strontium chlorite (space group No. 12) by r2SCAN+rVV10 → cell volume 209.0 Å³, number of atoms in the cell 14, volume per atom 14.93 Å³
AsIn4PSb2 (space group No. 82) by PBEsol → cell volume (16 atoms) 486.8 Å³